formula; space group; system; experimental value; theory; remark; result
F6InNaPd; No. 163; -; -; DFT (r2SCAN); -; "electrons per atom (filled shells, Pd 4d) 8.3; band centre from the valence band top (filled shells, Pd 4d) -1.43 eV; electrons per atom (filled shells, In 5s) 0.4; band centre from the valence band top (filled shells, In 5s) -5.84 eV; electrons per atom (filled shells, In 5p) 0.5; band centre from the valence band top (filled shells, In 5p) -4.35 eV"
InMnS5Sn2; No. 4; -; -; r²SCAN+rVV10; -; net magnetic moment 0.0 μB per atom
In5PAs4; Imm2; +2.25% biaxial strain in the (100) plane; -; vdW-DF-cx; -; "energy relative to the unstrained cell 9.308 meV/atom; mean in-plane stress, positive in tension 2.281 GPa"
AgCuGa2Se4; No. 82; -; -; HSE06 with spin–orbit coupling; -; undoped conductivity over relaxation time (900 K) 0.0018 ×10¹⁸ per Ω m s
Ba2MgP2; No. 36; -; -; r²SCAN with spin–orbit coupling; -; "undoped Seebeck coefficient (600 K) -426 μV/K; undoped Seebeck coefficient (900 K) -364 μV/K"
non-crystalline silicon yttrium aluminum oxide (Si0.57Y0.27Al0.16O1.785); -; -; -; r²SCAN+rVV10; a learned potential made the glass; "harmonic heat capacity (500 K) 0.781 J/(g K); harmonic heat capacity (600 K) 0.824 J/(g K)"
Pd6RhTa2; No. 12; -; -; DFT (r2SCAN); -; "field gradient Vzz (Ta) 3.26 ×10²¹ V/m²; field gradient's asymmetry (Ta) 0.80; quadrupole coupling size (Ta) 250 MHz; highest NQR line (Ta) 49.8 MHz; field gradient Vzz (Rh) -10.4 ×10²¹ V/m²; field gradient's asymmetry (Rh) 0.36"
CdHg4S5; No. 160; -; -; HSE06+D3; -; "computed least direct gap 0.67 eV; computed band gap with spin-orbit coupling 0.64 eV; density 7.19 g/cm³; energy above competing phases 8 meV/atom"
C15 Co2Yb; -; +3% biaxial (001) strain at constant perpendicular cell length; -; SevenNet-0 (machine-learned potential); -; "energy relative to the unstrained cell 10.80 meV/atom; mean in-plane stress, positive in tension 3.958 GPa"
Ni12ZnSb3; P4/mmm; -; -; DFT (r2SCAN); -; volume 12 Å³ per atom
MnO5P; No. 15; -; -; r²SCAN+U; -; elastic constant (C46) 4.9 GPa
AgIn2Nb; No. 123; -; -; DFT (r2SCAN); -; "permittivity at 633 nm (ε1) 9.3; permittivity at 633 nm (ε2) 16"
Mo2O11Ta2; No. 166; O vacancy, 18h site at (0.16, 0.84, 0.08); -; r²SCAN+rVV10 with HSE06 band edges; further charges may be stable; "zero phonon line (hole capture at charge +1) 3.30 eV; relaxation energy (hole capture at charge +1) 1.23 eV; mean phonon energy (hole capture at charge +1) 83 meV; lower bound on the Huang Rhys factor (hole capture at charge +1) 14.9; classical barrier to nonradiative capture (hole capture at charge +1) 0.87 eV; emission peak if radiative (hole capture at charge +1) 2.07 eV"
As9Cl26Sb; No. 2; -; -; the Bethe-Salpeter equation (on r²SCAN's bands); -; "binding energy of the lowest singlet exciton by the Bethe-Salpeter equation 1.062 eV; height of the lowest singlet exciton above the lowest triplet 1263.8 meV; separation of the lowest singlet from the first that isn't dark 439 meV; height of the first bright exciton above the lowest singlet 751 meV"
CePt; No. 63; -; formation enthalpy = -207.6 kJ/mol (298 K, high temperature calorimetry); rev-vdW-DF2; -; formation energy -1.1 eV per atom
Na2O3Zn2; No. 14; -; -; r²SCAN with spin–orbit coupling; -; undoped conductivity over relaxation time (900 K) 0.00036 ×10¹⁸ per Ω m s
Ge4Ru2Sm3; No. 12; -; -; DFT (r2SCAN); -; "elastic constant (C44) 39.1 GPa; elastic constant (C55) 57.3 GPa; elastic constant (C66) 72.3 GPa; elastic constant (C15) 13.6 GPa; elastic constant (C25) -2.2 GPa; elastic constant (C35) -22.6 GPa"
As4HgMgPb2; No. 82; -; -; hybrid DFT (HSE06); -; formation energy -0.1 eV per atom
brownmillerite Ca2GaMnO5; No. 62; -; -; r²SCAN+U; -; "quadrupole coupling size (Mn) 11.1 MHz; highest NQR line (Mn) 3.21 MHz; field gradient Vzz (Ga) -7.69 ×10²¹ V/m²; field gradient's asymmetry (Ga) 0.31; quadrupole coupling size (Ga) 31.8 MHz; highest NQR line (Ga) 16.2 MHz"
AuCl4Li3; No. 160; -; -; PET-MAD-S 1.6+D3(BJ) (machine-learned potential); -; volume 21 Å³ per atom
ScAg3; Pm-3n; -; -; DFT (r2SCAN); -; states at the Fermi level 0.063 per eV per atom
AsErOZn; No. 129; -; -; DFT (r2SCAN); -; "shear modulus 40 GPa; Young's modulus 104 GPa"
Dy4Sb3; No. 220; -; -; DFT (r2SCAN); -; "superconducting temperature at other mu star without 4f moments (0.10) 2.1 K; superconducting temperature at other mu star without 4f moments (0.16) 0.81 K"
AgGaMg2Te4; No. 121; -; -; r²SCAN+rVV10; -; "highest phonon frequency 287 cm-1; highest longitudinal phonon frequency at gamma 287 cm-1; mean phonon frequency 139 cm-1; Debye temperature of the mean phonon frequency 266 K; widest phonon gap 58 cm-1; zero point energy 25.8 meV/atom"